First-principles data

Task: estimate the r²SCAN result for CaLaNi4Ge4 (P4/mmm).
Answer: rigidity modulus 42.7 GPa, elastic modulus (E) 113 GPa, Poisson ratio (ν) 0.32, D_calc 6.93 g/cc, bulk modulus under hydrostatic loading 104 GPa and elastic anisotropy (universal index) 0.27